First-principles data

When a dilute Cu solute in Hf2Ga (I4/mcm) is calculated with DFT (r2SCAN) (remark: it replaces Ga; with a chemical potential of -1.4 eV for the replaced atom), the solution enthalpy referenced to the pure solute element is -0.03 eV.

We ran r2SCAN+rVV10 on a single silicon impurity atom in Hf₃Te₂ (hafnium telluride) (I4/mmm) (remark: it replaces Te; with a chemical potential of -1.77 eV for the replaced atom) and found that its solution enthalpy referenced to the pure solute element is 0.05 eV.

When a single ruthenium impurity atom in bcc Mo is calculated with DFT (r2SCAN) (remark: it replaces Mo), the solution enthalpy referenced to the pure solute element is 0.65 eV, the ΔH_sol at saturation is 0.72 eV, the volume change is -1.9 Å³ per solute atom and the maximum binding energy between the solute and a neighbouring vacancy is 0.42 eV.

When a single phosphorus impurity atom in NiPdSi₂ (nickel palladium silicide) (P2₁/m) is calculated with DFT (r2SCAN) (remark: it replaces Si; with a chemical potential of -0.09 eV for the replaced atom), the solution enthalpy referenced to the pure solute element is 0.16 eV.

We ran DFT (r2SCAN) on dilute substitutional vanadium on the Ti site in rocksalt TiC (Fm3̄m) (remark: with a chemical potential of -1.96 eV for the replaced atom) and found that its solution enthalpy referenced to the pure solute element is -1.20 eV.

We ran DFT (r2SCAN) on a single copper impurity atom in Mo₉Se₁₁ (molybdenum selenide) (P6₃/m) (remark: it replaces Mo; with a chemical potential of 0.0 eV for the replaced atom) and found that its solution enthalpy referenced to the pure solute element is 1.18 eV.

We ran DFT (r2SCAN) on a single aluminum impurity atom in ScB₉N (R3̄m) (remark: it replaces Sc; with a chemical potential of -3.3 eV for the replaced atom) and found that its solution enthalpy referenced to the pure solute element is 0.36 eV.

We ran DFT (r2SCAN) on a single silicon impurity atom in Zr₃CuO (zirconium copper oxide) (Cmcm) (remark: it replaces Cu; with a chemical potential of -0.34 eV for the replaced atom) and found that its solution enthalpy referenced to the pure solute element is -1.99 eV.

We ran DFT (r2SCAN) on a dilute Zn solute in C54 TiGe2 (Fddd) (remark: it replaces Ge; with a chemical potential of 0.0 eV for the replaced atom) and found that its solution enthalpy referenced to the pure solute element is 0.37 eV.

When a single copper impurity atom in AuCu3-type YTl₃ is calculated with DFT (r2SCAN) (remark: it replaces Tl; with a chemical potential of -0.07 eV for the replaced atom), the solution enthalpy referenced to the pure solute element is 0.74 eV.

We ran DFT (r2SCAN) on a dilute Ag solute in Sc5Si3 (P63/mcm) (remark: it replaces Si; with a chemical potential of -2.16 eV for the replaced atom) and found that its solution enthalpy referenced to the pure solute element is -0.08 eV.

We ran DFT (r2SCAN) on a single copper impurity atom in HfCoSi (hafnium cobalt silicide) (Pnma) (remark: it replaces Co; with a chemical potential of -0.61 eV for the replaced atom) and found that its solution enthalpy referenced to the pure solute element is 0.03 eV.

We ran DFT (r2SCAN) on a single silicon impurity atom in epsilon-Fe₅Al₈ (remark: it replaces Al; with a chemical potential of -0.25 eV for the replaced atom) and found that its solution enthalpy referenced to the pure solute element is -0.15 eV.

When a single aluminum impurity atom in Zr-Rh-Sn compound ZrRhSn (P6̄2c) is calculated with DFT (r2SCAN) (remark: it replaces Sn; with a chemical potential of -0.77 eV for the replaced atom), the solution enthalpy referenced to the pure solute element is -1.03 eV.

We ran DFT (r2SCAN) on a single ruthenium impurity atom in WC-type MoN (P6̄m2) (remark: it replaces Mo; with a chemical potential of 0.0 eV for the replaced atom) and found that its solution enthalpy referenced to the pure solute element is 1.57 eV.

We ran r2SCAN+rVV10 on a dilute Sb solute in Cu2GeTe3 (Imm2) (remark: it replaces Te; with a chemical potential of -0.14 eV for the replaced atom) and found that its solution enthalpy referenced to the pure solute element is 0.11 eV.